DFT results

A lead atom occupying an indium lattice site (16-fold site) in Al7In6 (R-3m) (sublattice concentration 1/24) was studied in r2SCAN (remark: doubtful: the reference from which the result counts may be unsound), where its substitution energy E_sub equals 0.13 eV.
Pb substituting for Sn (site 2 of 3) in La2Ni3IrSn4 (C222) (1 in 12) was studied in PBEsol, where its substitution energy E_sub equals 0.85 eV.
Within LDA, a phosphorus atom occupying a carbon lattice site (site 2 of 2) in Si4C3Ge (Pmm2) (sublattice concentration 1/12) (remark: doubtful: it includes the strain energy of another functional's geometry) is found to have a substitution energy E_sub of 0.47 eV.
Within r2SCAN, a sulfur atom occupying an oxygen lattice site (next to 2 Ca and 2 Sn) in perovskite SnCaO3 (sublattice concentration 1/24) is found to have a substitution energy E_sub of 3.84 eV.